r2SCAN+SOC run on chalcopyrite SnBeAs2 (I-42d) finished: energy separation between the VBM and the split-off band = 0.33 eV, spin splitting of the valence band = 1 meV, VB spin-splitting coefficient α = 0.11 eV Å, conduction band spin-splitting energy = 1 meV
r2SCAN meta-GGA run on Al4BaO7 (Pmn2_1), temperature: 600 K finished: median mean free path of heat carriers = 1.3 nm, κ-weighted median phonon speed = 2.1 km/s, median relaxation time of heat-carrying phonons = 0.67 ps